DFT results

tetragonal S3Sr [P-421m] was studied in r²SCAN, where its refractive indices for light polarised (across c) equals 2.433 and its refractive indices for light polarised (along c) equals 2.288.
The (11-20) surface of Sc4Zn3Al [R-3m] (9.4 Å film) was studied in r²SCAN, where its density of states within about 0.2 eV of the Fermi level equals 0.997 states/eV per atom.
Within r²SCAN, cubic NbTi2V [F-43m] is found to have a states at the Fermi level of 0.82 per eV per atom.
Within HSE06+SOC, β-BaP2Zn2 is found to have a undoped carriers of each sign (300 K) of 2.4e+14 per cm³, a undoped carriers of each sign (600 K) of 1.3e+17 per cm³ and a undoped carriers of each sign (900 K) of 1.5e+18 per cm³.
LiLa2AuO2S2 [P-4m2] was studied in r²SCAN, where its volume equals 18.0 Å³ per atom.
monoclinic GePdSc2 [P21/m] was studied in r²SCAN, where its mean Bader charge (Sc) equals 1.59 e, its mean Bader charge (Pd) equals -1.66 e and its mean Bader charge (Ge) equals -1.52 e.
rhombohedral Ag8BiCa3 [R3m] was studied in r²SCAN, where its colour CIELAB (L*) equals 83, its colour CIELAB (a*) equals 2, its colour CIELAB (b*) equals 3 and its colour CIELAB (C*) equals 3.
Within r²SCAN+rVV10 with HSE06 band edges, interstitial S (S_i) in monoclinic S5SeSr6 [C2/m] is found to have a unpaired electrons (charge +1) of 1, a unpaired electrons (charge 0) of 0.00 and a unpaired electrons (charge -2) of 0.00.
Holes in KLaFe(CN)6 [P-31c] was studied in r²SCAN+SOC (remark: The holes are so heavy that they may hop rather than move in bands, which the calculation assumes), where its Seebeck coefficient at 300 K (doping 1e+18 per cm³) equals 704 μV/K, its Seebeck coefficient at 300 K (doping 1e+19 per cm³) equals 506 μV/K and its Seebeck coefficient at 300 K (doping 1e+20 per cm³) equals 307 μV/K.
Within r²SCAN, V5CrFe2 [I4/mmm] is found to have a net moment of 0.16 μB per atom.
Within r²SCAN+SOC, electron transport in K2NiF4-type Ba2O4Zr is found to have a highest power factor over relaxation time (300 K) of 8.7 ×10¹⁰ W/(m K² s), a highest power factor over relaxation time (600 K) of 17 ×10¹⁰ W/(m K² s) and a highest power factor over relaxation time (900 K) of 28 ×10¹⁰ W/(m K² s).
Within r²SCAN+U, Bi2FeCrO6 [R3] is found to have a mean phonon frequency (Bi) of 98 cm-1, a mean phonon frequency (Fe) of 243 cm-1, a mean phonon frequency (Cr) of 308 cm-1 and a mean phonon frequency (O) of 390 cm-1.
Within r²SCAN+rVV10 with HSE06 band edges, a F-on-Se substitution (F_Se) in hexagonal CuLa3Se7Sn [P63] (site 6c at 0.1 0.25 0.47) is found to have a zero phonon line (hole capture at charge -1) of 1.46 eV, a relaxation energy (hole capture at charge -1) of 0.80 eV, a mean phonon energy (hole capture at charge -1) of 12 meV, a lower bound on the Huang Rhys factor (hole capture at charge -1) of 68.3, a classical barrier to nonradiative capture (hole capture at charge -1) of 0.13 eV and an emission peak if radiative (hole capture at charge -1) of 0.65 eV.
Th2Zn17-type Fe17Gd2 was studied in r²SCAN, where its site moments (Gd) equals -7.42 μB.
2H-NbSe2 [P63/mmc] (+1.5% biaxial strain in the (0001) plane) was studied in PBEsol+DMFT, where its largest lasting moment of a d shell in the paramagnet equals 0.306 μB, its largest instantaneous moment of a d shell equals 1.715 μB and its mass enhancement of the quasiparticles equals 1.220.
Within r²SCAN, ScSnTe [P4/nmm] (-0.5% biaxial strain in the (001) plane) is found to have a lowest optical phonon at the zone centre (negative if imaginary) of 34.92 cm⁻¹.
Within r²SCAN, Mn6Ga2N [P4/mmm] is found to have a net moment of 0.84 μB per atom.
Within r²SCAN+rVV10 with HSE06 band edges, wolframite InNbO4(010) covered by hexagonal Zr(10-10) (remark: this method failed a lab check: a barrier's change between two metals on one substrate) is found to have an electron barrier of 0.72 eV and a hole barrier of 4.15 eV.
Within r²SCAN+rVV10, SnP2O6 [Pbca] is found to have a hole mass (along a) of 2.9 m_e, a hole mass (along b) of 5.3 m_e and a hole mass (along c) of 16 m_e.
orthorhombic SiTa4Te4 [Pbam] was studied in r²SCAN+rVV10, where its field gradient Vzz (Si) equals 2.86 ×10²¹ V/m² and its field gradient's asymmetry (Si) equals 0.10.
Within r²SCAN+rVV10, orthorhombic BiLa3S6 [Cmc21] is found to have an energy of formation of -1.97 eV per atom.
Sr2Ga2Sn3 [C2/m] was studied in r²SCAN (remark: metallic, and in good metals electrons carry most of the heat), where its bulk over shear modulus equals 1.94, its longitudinal sound speed equals 3.57 km/s, its transverse sound speed equals 1.97 km/s, its mean sound speed equals 2.20 km/s, its Debye temperature equals 217 K and its minimum lattice thermal conductivity equals 0.46 W/(m K).
Within r²SCAN+rVV10 with HSE06 band edges, Cmcm CaSO4(001) on P63mc GaN(10-10) is found to have a valence offset (film less substrate) of -2.31 eV and a conduction offset (film less substrate) of 2.70 eV.
TaMo6 [C2/m] was studied in r²SCAN, where its interband ε2 (0.5 eV) equals 38, its interband ε2 (0.75 eV) equals 24, its interband ε2 (1 eV) equals 28, its interband ε2 (1.25 eV) equals 31, its interband ε2 (1.5 eV) equals 32 and its interband ε2 (2 eV) equals 28.